Simulation summary

According to DFT (r2SCAN), Ti₄GaSbN₂ [P-6m2, no. 187] has an energy above hull of 118 meV/atom, a cohesive energy of 5.39 eV/atom, a states at Fermi level of 0.79 per eV per atom, an unenhanced Sommerfeld coefficient of 14.88 mJ/(mol K²), a density of 6.20 g/cm³ and a formation energy with spin-orbit coupling of -1.181 eV/atom.